[GGA-PBEsol] In2TaNbO8 in P2, +1.2% biaxial strain in the (010) plane: maximum first-shell Ta–neighbour separation r_max = 2.119 Å, strain along the (010) plane normal = -1.230 %